cubic La<sub>2</sub>O (Fd-3m) | r2SCAN | density: 6.31 g cm⁻³ | atomization energy per atom: 5.47 eV atom⁻¹ | Fermi-level density of states: 0.455 per eV per atom
EuZn7Ni8(CN)32 (I-42m) | r2SCAN | density: 2.16 g cm⁻³ | E<sub>hull</sub> (compound itself excluded from the hull): 252 meV atom⁻¹ | atomization energy per atom: 5.44 eV atom⁻¹
non-crystalline 62ZrO<sub>2</sub>·38BaO | r²SCAN+rVV10 (remark: a learned potential made the glass) | density: 5.180 g cm⁻³ | Young's modulus: 70.695 GPa | average cation CN: 6.267 | average bond length: 2.378 Å | formation energy E<sub>f</sub>: -3.511 eV atom⁻¹
monoclinic BrClF<sub>4</sub>HfK<sub>2</sub> (Cm) | r2SCAN | density: 3.826 g cm⁻³ | average nearest-neighbor distance ⟨d<sub>NN</sub>⟩: 2.278 Å | b: 6.068 Å | c: 5.130 Å | angle between the a and c axes of the conventional cell: 93.45 deg | avg. NN distance (Cl): 2.487 Å
orthorhombic Ag<sub>2</sub>SiTe<sub>3</sub> (Imm2) | r²SCAN+rVV10 | density: 5.79 g cm⁻³ | E<sub>hull</sub> (compound itself excluded from the hull): 40 meV atom⁻¹ | atomization energy per atom: 3.16 eV atom⁻¹ | Fermi-level density of states: 0.12 per eV per atom
ZnCd₅SeSTe₄ (P3m1, trigonal), 1/1 SL | r2SCAN | density: 5.516 g cm⁻³ | average nearest-neighbor distance ⟨d<sub>NN</sub>⟩: 2.669 Å | length of lattice vector a: 4.448 Å | c: 21.94 Å | mean bond length at the S site for 4-fold coordination: 2.625 Å | mean bond length at the Se site for 4-fold coordination: 2.638 Å
non-crystalline Ge<sub>29</sub>Sb<sub>20</sub>Te<sub>51</sub> | r²SCAN+rVV10 (remark: a learned potential made the glass) | density: 5.657 g cm⁻³ | Young's modulus: 24.799 GPa | average CN: 2.836 | average bond length: 2.770 Å | formation energy E<sub>f</sub>: 0.048 eV atom⁻¹
orthorhombic B<sub>3</sub>MoRe<sub>4</sub> (Cmcm) | r2SCAN | density: 16.07 g cm⁻³ | E<sub>hull</sub> (compound itself excluded from the hull): 82 meV atom⁻¹ | atomization energy per atom: 7.05 eV atom⁻¹ | Fermi-level density of states: 0.48 per eV per atom
orthorhombic Co<sub>2</sub>FeGe<sub>2</sub> (Pmma) | r2SCAN | density: 8.37 g cm⁻³
monoclinic copper(II) stannate (Cc) | r²SCAN+rVV10 | density: 6.92 g cm⁻³ | E<sub>hull</sub> (compound itself excluded from the hull): 111 meV atom⁻¹ | atomization energy per atom: 4.61 eV atom⁻¹
monoclinic Al<sub>4</sub>Mg<sub>2</sub>N<sub>8</sub>SiZr (Pm) | r2SCAN | density: 3.72 g cm⁻³ | E<sub>hull</sub> (compound itself excluded from the hull): 59 meV atom⁻¹ | atomization energy per atom: 5.65 eV atom⁻¹
monoclinic copper iron sulfide (C2) | PBEsol | density: 4.819 g cm⁻³ | average nearest-neighbor distance ⟨d<sub>NN</sub>⟩: 2.144 Å | mean bond length at the Fe site for 4-fold coordination: 2.114 Å [measured: CuFeS2 (chalcopyrite, I-42d): density = 4.2 g/cm³ (approximate)]
non-crystalline 52.7Al<sub>2</sub>O<sub>3</sub>·47.3SiO<sub>2</sub> | r²SCAN+rVV10 (remark: a learned potential made the glass) | density: 2.896 g cm⁻³ | Young's modulus: 115.488 GPa | average cation CN: 4.385 | average bond length: 1.756 Å | formation energy E<sub>f</sub>: -3.100 eV atom⁻¹
non-crystalline 51Al<sub>2</sub>O<sub>3</sub>·33La<sub>2</sub>O<sub>3</sub>·16Ta<sub>2</sub>O<sub>5</sub> | r²SCAN+rVV10 (remark: a learned potential made the glass) | density: 5.36 g cm⁻³
rhombohedral I<sub>6</sub>Rb<sub>4</sub>Sr (R-3c) | r²SCAN+rVV10 | density: 3.90 g cm⁻³ | E<sub>hull</sub> (compound itself excluded from the hull): 1 meV atom⁻¹ | atomization energy per atom: 3.05 eV atom⁻¹
C14H10CdN2O5 (P2/c) | r²SCAN+rVV10 | density: 2.12 g cm⁻³